Calculated properties

When GeHfO3 (Pm-3m) is calculated with HSE06, the cell volume V (Z = 1) is 66.82 Å³.
We ran MACE-MPA-0 (machine-learned potential) on Sn2RbAgO3 (R-3m) and found that its cell volume V (hexagonal axes) is 453.3 Å³, its number of formula units Z is 3 and its volume per atom is 21.58 Å³.
When Ni4B3 (C2/c) is calculated with r2SCAN, the cell volume V (28 atoms) is 233.2 Å³.
We ran PBE on Ag4GeTe3 (R-3m) and found that its cell volume V (hexagonal axes) is 615.6 Å³ and its number of atoms in the cell is 24.
When HgGePAs (I212121) is calculated with PBEsol, the cell volume V is 376.9 Å³ and the number of atoms in the cell is 16.
We ran rev-vdW-DF2 on Mo2TiTe6 (C2/m) and found that its cell volume V is 470.6 Å³ and its number of formula units Z is 2.
We ran PET-OMat-S (machine-learned potential) on BaSrSSe (R3m) and found that its cell volume V (hexagonal axes) is 389.2 Å³ and its number of atoms in the cell is 12.
We ran GFN1-xTB (tight binding) on Ti4MoN5 (R-3m) and found that its cell volume V (hexagonal axes, 30 atoms) is 286.9 Å³ and its volume per atom is 9.564 Å³.
We ran r2SCAN on Pd2TmSi (Pnma) and found that its cell volume V is 272.3 Å³ and its number of formula units Z is 4.
When SnAu2Ga2 (P3m1) is calculated with MS0, the cell volume V is 103.3 Å³ and the number of atoms in the cell is 5.
We ran PBEsol on Cu4Ni3Rh (I4/mmm) and found that its cell volume V (16 atoms) is 180.5 Å³ and its volume per atom is 11.28 Å³.
When rhenium sulfide selenide (P-1) is calculated with r²SCAN+rVV10, the cell volume V (Z = 4) is 236.6 Å³.
We ran r²SCAN+rVV10 on MgCu4O5 (I4/m) and found that its cell volume V is 195.6 Å³ and its number of formula units Z is 2.
When MgCuSbBr (P4/mmm) is calculated with PBE, the cell volume V is 93.73 Å³ and the number of atoms in the cell is 4.
When WNb2 (I4/mmm) is calculated with LDA, the cell volume V (Z = 2) is 98.79 Å³.
We ran r²SCAN+D3(BJ) on ZrMo3N2 (Amm2) and found that its cell volume V (12 atoms) is 156.1 Å³ and its volume per atom is 13.01 Å³.
When NiAl6 (R-3) is calculated with PET-OMat-S (machine-learned potential), the cell volume V (hexagonal axes, 21 atoms) is 317.2 Å³.
We ran PBE on Pd2SrPAs (P4mm) and found that its cell volume V (Z = 1) is 97.91 Å³.
We ran SevenNet-l3i5 (machine-learned potential) on Al3ScO6 (R3) and found that its cell volume V (hexagonal axes, Z = 3) is 283.8 Å³.
When YbBi2Te4 (I41/amd) is calculated with r2SCAN, the cell volume V is 975.2 Å³ and the number of formula units Z is 4.
We ran PBEsol on Al2Cu2S2TeSe (P1) and found that its cell volume V is 166.2 Å³ and its number of formula units Z is 1.
We ran r²SCAN+U+rVV10 on W2NiO7 (P1) and found that its cell volume V is 775.2 Å³ and its number of atoms in the cell is 60.
When Al4P3As (R-3m) is calculated with LDA, the cell volume V (hexagonal axes, 24 atoms) is 388.4 Å³.
We ran PBEsol on RuBa2H6 (Fm-3m) and found that its cell volume V (36 atoms) is 502.1 Å³.
We ran r²SCAN+rVV10 on Sn2AuAgTe4 (P2/m) and found that its cell volume V is 215.4 Å³, its number of atoms in the cell is 8 and its volume per atom is 26.92 Å³.
We ran PBEsol on Zn2CdMgSe4 (Cm) and found that its cell volume V is 396.3 Å³, its number of atoms in the cell is 16 and its volume per atom is 24.77 Å³.
We ran r2SCAN on RhMn2Ge (I-4m2) and found that its cell volume V (Z = 2) is 111.6 Å³ and its volume per atom is 13.95 Å³.
When zinc-blende boron arsenide is calculated with LDA, the cell volume V (Z = 4) is 107.1 Å³.
When VNbN2 (P-6m2) is calculated with PBE, the cell volume V (Z = 1) is 39.35 Å³.
When Mn2CeGe2 (I4/mmm) is calculated with r2SCAN, the cell volume V is 190.2 Å³, the number of atoms in the cell is 10 and the volume per atom is 19.02 Å³.
We ran PBEsol on In5P2AsSb2 (Cm) and found that its cell volume V is 587.2 Å³ and its number of formula units Z is 2.
When TiCr2Te4 (C2/m) is calculated with PBE, the cell volume V is 349.7 Å³, the number of atoms in the cell is 14 and the volume per atom is 24.98 Å³.